DFT results

Task: estimate the r2SCAN+U result for MgMo2O2(PO4)2 (space group P1).
Answer: hull distance 38 meV/atom and volumetric mass density 3.87 g cm⁻³

Task: estimate the r2SCAN result for Li2CaPaF8 (space group I-4).
Answer: hull distance 0.0 meV/atom, cohesive energy 5.42 eV per atom, volumetric mass density 4.81 g cm⁻³ and formation energy E_f calculated with spin–orbit coupling (SOC) -3.861 eV per atom